Calculated properties

zinc-blende AlP (space group F-43m); r²SCAN; unit cell volume (Z = 4): 164.4 Å³
PdNi2 (space group Immm); r²SCAN; volume of the conventional unit cell (6 atoms): 72.84 Å³; volume per atom: 12.14 Å³
hcp Hf (space group P63/mmc); PBE; cell volume V (2 atoms): 45.16 Å³
Ag3Ni5 (space group Fmmm); EAM (force field); cell volume V (32 atoms): 441.2 Å³
Li2ZrMoO6 (space group R-3); LDA; unit cell volume (hexagonal axes, Z = 3): 313.9 Å³
Ta4TeBr (space group P4mm); r2SCAN+rVV10; volume of the unit cell: 126.7 Å³; number of atoms in the cell: 6
PbHgCs2Se4 (space group I-4); SOGGA11; cell volume V (16 atoms): 748.2 Å³
3R-InCuO2; HISS; unit-cell volume (hexagonal axes): 161.7 Å³; number of atoms in the cell: 12